Calculated properties

skutterudite BaGe12Pt4, neutral Ba monovacancy (V_Ba), Ba-rich by r²SCAN => energy of formation with atoms fixed at their unrelaxed positions 4.66 eV, change in net magnetic moment 0.0 Bohr magnetons
K3Lu(PO4)2 [P-3], neutral O vacancy, site 6g at 0.07 0.7 0.08, O-rich by r²SCAN => energy of formation with atoms fixed at their unrelaxed positions 5.07 eV, change in net magnetic moment 0.0 Bohr magnetons
β1-AlCu3 [Fm-3m], neutral Cu monovacancy (V_Cu), 8c position, (x, y, z) = (0.25, 0.25, 0.25), copper-rich environment by r²SCAN => energy of formation with atoms fixed at their unrelaxed positions 0.94 eV, change in net magnetic moment 0.0 Bohr magnetons
Mg2PdRh [Fm-3m], neutral Pd monovacancy (V_Pd), Pd-rich by r²SCAN => energy of formation with atoms fixed at their unrelaxed positions 1.99 eV
MgO4Sb2 [P42/mbc], neutral O monovacancy (V_O), 8g site at (0.18, 0.68, 0.25), under O-rich conditions by r²SCAN => energy of formation with atoms fixed at their unrelaxed positions 4.33 eV, change in net magnetic moment 0.0 Bohr magnetons
AgNO3 [R3c], neutral N vacancy, N-rich by r²SCAN => energy of formation with atoms fixed at their unrelaxed positions 6.49 eV, change in net magnetic moment 1 Bohr magnetons
B2BaS4 [Cc], neutral B monovacancy (V_B), Wyckoff position 4a at (0.31, 0.13, 0.59), B-rich limit by r²SCAN => energy of formation with atoms fixed at their unrelaxed positions 4.74 eV, change in net magnetic moment 1 Bohr magnetons
CuO12P3TiZn [R3c], neutral Zn monovacancy (V_Zn), Zn-rich by r²SCAN => energy of formation with atoms fixed at their unrelaxed positions 7.00 eV, change in net magnetic moment 2 Bohr magnetons
CdHg2S3 [Cc], neutral S monovacancy (V_S), Wyckoff position 4a at (0.38, 0.25, 0.62), S-rich limit by r2SCAN+rVV10 => energy of formation with atoms fixed at their unrelaxed positions 2.14 eV, change in net magnetic moment 0.0 Bohr magnetons
ordered ZnTe0.5Se0.5 [P-4m2], neutral Se monovacancy (V_Se), Se-rich by r2SCAN+rVV10 => energy of formation with atoms fixed at their unrelaxed positions 4.59 eV, change in net magnetic moment 0.0 Bohr magnetons
Ag2Ga2S3Se [C2], neutral Se monovacancy (V_Se), Se-rich by r²SCAN => energy of formation with atoms fixed at their unrelaxed positions 3.64 eV, change in net magnetic moment 0.0 Bohr magnetons
NiBi3 [Pnma], neutral Ni vacancy, Ni-rich by r2SCAN+rVV10 => energy of formation with atoms fixed at their unrelaxed positions 0.50 eV, change in net magnetic moment 0.0 Bohr magnetons
Ba4Cu6La2O13 [Fmmm], neutral O monovacancy (V_O), Wyckoff position 4a at (0, 0, 0), O-rich limit by r²SCAN => energy of formation with atoms fixed at their unrelaxed positions 1.53 eV, change in net magnetic moment 0.0 Bohr magnetons
SrB4O7 [Pmn21], neutral B vacancy, site 4b at 0.25 0.82 1.0, B-rich by r²SCAN => energy of formation with atoms fixed at their unrelaxed positions 11.56 eV, change in net magnetic moment 1 Bohr magnetons
scheelite GeHfO4, neutral O monovacancy (V_O), O-rich by r²SCAN => energy of formation with atoms fixed at their unrelaxed positions 5.40 eV, change in net magnetic moment 0.0 Bohr magnetons
Ti5Te4 [I4/m], neutral Ti vacancy, site 8h at 0.32 0.39 0, Ti-rich by r²SCAN => energy of formation with atoms fixed at their unrelaxed positions 1.01 eV
C4RuSc3 [Immm], neutral C monovacancy (V_C), C-rich by r²SCAN => energy of formation with atoms fixed at their unrelaxed positions 1.94 eV, change in net magnetic moment 0.0 Bohr magnetons
BiLu2O2 [I4/mmm], neutral Bi monovacancy (V_Bi), Bi-rich by r²SCAN => energy of formation with atoms fixed at their unrelaxed positions 1.61 eV
LaCu2Ge2 [I4/mmm], neutral La vacancy, La-rich by r²SCAN => energy of formation with atoms fixed at their unrelaxed positions 4.86 eV, change in net magnetic moment 0.0 Bohr magnetons
Ti7TaN8 [Fm-3m], neutral N vacancy, site 24e at 0.25 0 0, N-rich by r²SCAN => energy of formation with atoms fixed at their unrelaxed positions 2.99 eV, change in net magnetic moment 0.0 Bohr magnetons
hexagonal AlPdY [P-62m], neutral Pd monovacancy (V_Pd), under Pd-rich growth conditions, lattice site 2d (1/3, 2/3, 0.5) by r²SCAN => energy of formation with atoms fixed at their unrelaxed positions 2.39 eV